Calculations on thenardite (Na2SO4) with r2SCAN+rVV10 yield a theoretical direct gap E_g^dir of 5.96 eV.
Calculations on HgScO2F (space group Pmmm, #47) with DFT-HSE06 yield a total magnetic moment per atom of 0.00 μB per atom.
Calculations on MgVO3 (space group Cmcm) with DFT-PBE yield an E_form of -2.55 eV/atom.
Calculations on UReC2 (space group Pnma) with DFT-r2SCAN yield a total magnetic moment per atom of 0.28 μB per atom.
Calculations on ScTeCl (space group Cmcm, #63) with vdW-DF3-opt2 yield a crystallographic density D_x of 4.24 g/cm^3 and an energy above the lowest-energy combination of other phases of 36 meV per atom.
Calculations on NaCaAs (space group P-62m) with G0W0@r2SCAN yield a minimum direct G0W0 band gap (r2SCAN starting point) of 2.07 eV and a ΔE_g (direct minus fundamental, G0W0 from r²SCAN) of 0.00 eV.
Calculations on LuNb2AlC2 (space group P63/mmc, #194) with DFT-r2SCAN yield an average volume per atom of 14.5 Å^3/atom.
Calculations on KScTe2 (space group R-3m, #166) with r2SCAN+rVV10 yield a lowest zone-centre optical mode frequency of 95 cm⁻¹ and a highest Γ-point phonon frequency including LO–TO splitting of 252 cm⁻¹.
Calculations on K2SnAs2 (space group Ibam, #72) (temperature: 300) with r2SCAN+rVV10 yield a maximum directional lattice thermal conductivity at 300 K from the Boltzmann transport equation with r2SCAN of 1.17 W m-1 K-1, a mean κ_lat at 300 K with no phonon–isotope scattering (r2SCAN phonon BTE) of 0.84 W m-1 K-1, a 4ph scattering rate Γ_4ph normalised by the total rate for heat-carrying modes at 300 K (BTE with r2SCAN force constants) of 19 % and a mean free path above which phonons carry half of the heat at 300 K (Boltzmann transport, r²SCAN) of 11.1 nm.
Calculations on alpha-HfNBr with DFT-HSE06 yield a theoretical direct gap E_g^dir of 3.23 eV.
With DFT-PBEsol, we obtain for the (001) surface plane of PdNi (space group C2/m, #12) (t_film = 13.0 Å) a density of states within about 0.2 eV of the Fermi energy of 1.552 states/eV per atom, a spin polarization ratio near the Fermi energy of -76.04 % and a maximum site-projected spin moment of 0.866 μB.
With PET-OMat-S (machine-learned potential), we obtain for HfMnZn (space group Ama2, #40) an average volume per atom of 15.1 Å^3/atom.